Calculated properties

According to r2SCAN, tetragonal scheelite bismuth vanadate has a G of 45.7 GPa, a modulus of elasticity in tension of 123 GPa, a Poisson's coefficient ν of 0.35, a theoretical density of 7.06 g/cm³, an incompressibility K of 135 GPa and an elastic anisotropy index Aᵁ of 0.81. When BiVO4 (C2/c) is measured, the bulk modulus is 150 GPa. When BiVO4 (pucherite, Pbcn) is measured, the density is 6.69 g/cm³.